First-principles data

| Crystal | Symmetry | Case | Functional | Remark | Result |
|---|---|---|---|---|---|
| CoNi2 | P-3m1 | - | PBEsol+DMFT | - | calculated band gap 0.00 eV |
| Ba₆As₂PCl₃ | No. 12 | - | r2SCAN+rVV10 | - | electron DOS mass m_de 1.1 mₑ; CB effective density of states at 300 K 3e+19 per cm³; ΔE to next CB 0.45 eV; hole effective mass m_p* 4.7 mₑ; hole density-of-states effective mass 7.8 mₑ; effective density of states at the valence band edge at 300 K 5.5e+20 per cm³ |
| GaAlV₂O₆ | No. 146 | - | HSE06 | - | calculated smallest direct band-gap energy E_g,dir 2.92 eV |
| Sc₄SnSe₃ | No. 139 | - | r2SCAN | - | Sn-site V_zz -0.91 ×10²¹ V/m²; η_Q(Sn) 0.00 |
| Fr₂GeS₄ | No. 12 | - | r2SCAN+rVV10 | - | average Bader volume per Fr atom 42.9 Å^3; average Bader volume per Ge atom 13.3 Å^3; average Bader volume per S atom 32.5 Å^3 |
| bixbyite indium(III) oxide | - | Agᵢ migration, 1+ charge state | RPA+ on HSE06's orbitals | this method missed its lab check | E_m (3D) 1.25 eV |
| CaIn₂As | No. 38 | - | r2SCAN+rVV10 | - | ħω_p 4.92 eV; √⟨v_F²⟩ 8.20 ×10⁵ m/s; λ × ρ_0 18.0 ×10⁻¹⁶ Ω m²; lowest Drude plasma frequency 3.39 eV; maximum plasma energy ħω_p 5.72 eV; resistivity–mean free path product along the best axis 14.7 ×10⁻¹⁶ Ω m² |
| NbRhGe | No. 216 | - | r2SCAN | - | formation energy from the elements -0.66 eV/atom |
| Hf₂Ti₂SSe₇ | No. 156 | (0001) in-plane biaxial strain of +2%, no out-of-plane cell relaxation | r2SCAN+D3(BJ) | - | softest optical mode frequency at q = 0 (negative if unstable) 15.07 cm^-1 |
| In₅Ga₂N₅As₂ | No. 160 | under 3 GPa | r2SCAN | - | lattice constant a 3.602 angstrom; c-axis lattice parameter 63.36 angstrom; D_calc 6.532 g/cm3; average nearest-neighbor distance ⟨d_NN⟩ 2.126 angstrom; mean N-site bond distance (CN = 4) 2.146 angstrom |
| Ag2IF·H2O | P21 | - | r2SCAN+rVV10 | - | bulk/shear modulus ratio 3.58; longitudinal sound velocity v_L 2.93 km s⁻¹; transverse acoustic velocity 1.32 km s⁻¹; mean sound velocity v_m 1.49 km s⁻¹; Debye temperature θ_D 178 K; κ_min 0.50 W/(m K) |
| La₂Pd₂Si | No. 15 | - | r2SCAN | - | average Bader volume per La atom 22.0 Å^3; average Bader volume per Pd atom 21.9 Å^3; average Bader volume per Si atom 23.3 Å^3 |
| BiGa₂S₄ | No. 126 | gallium vacancy, 4d site at (0.25, 0.75, 0) | r2SCAN with HSE06 band edges | further charges may be stable | spectral width of the emission at T = 300 K (h⁺ capture, initial q = -2) 0.59 eV |
| FeMn2Pt3 | P3m1 | - | PBEsol | not the ground state | calculated band gap 0.00 eV |
| In(101) on BiOCl(001) (matlockite structure) | - | - | r2SCAN+rVV10 with HSE06 band edges | - | n-SBH -0.07 eV |
| MnTi₂O₅ | No. 15 | - | r2SCAN | - | V/N 10.9 Å3/atom |